Calculated properties

crystal	symmetry	theory	result
GaSiAs	Imm2, #44	r²SCAN+rVV10	κph,a (300 K, r2SCAN BTE) 40.01 W/(m·K); lattice thermal conductivity along the b axis at room temperature (BTE, r2SCAN) 31.62 W/(m·K); lattice contribution to the c-axis thermal conductivity at room temperature from Boltzmann transport theory at the r2SCAN level 32.69 W/(m·K); Λ50 at room temperature (phonon BTE, r2SCAN) 217.6 nm; isotropic average of the lattice thermal conductivity tensor at room temperature without isotopic disorder (phonon Boltzmann equation, r2SCAN meta-GGA) 35.81 W/(m·K); 4-phonon to total scattering rate ratio for heat-carrying modes (phonon BTE, r2SCAN, 300 K) 8.3 %
Zn3BeSe4	P-43m, #215	r2SCAN	κph,a (300 K, r2SCAN BTE) 15.97 W/(m·K); lattice thermal conductivity along the b axis at room temperature (BTE, r2SCAN) 15.97 W/(m·K); lattice contribution to the c-axis thermal conductivity at room temperature from Boltzmann transport theory at the r2SCAN level 15.97 W/(m·K); Λ50 at room temperature (phonon BTE, r2SCAN) 125.0 nm; isotropic average of the lattice thermal conductivity tensor at room temperature without isotopic disorder (phonon Boltzmann equation, r2SCAN meta-GGA) 17.23 W/(m·K); proportion of the scattering of heat-conducting phonons due to four-phonon processes at room temperature with the r²SCAN meta-GGA 13.3 %